According to r2SCAN+DMFT at 600 K with no U on the anions, paramagnetic, from the conductivity under 0.5 eV, lithium nickel oxide (LiNi12O13) (space group R-3) (double counting: following, bands: r2scan, kelvin: 600, wavelength: 5000) has a plasma energy of the conductivity under 0.5 eV by DMFT of 1.61 eV.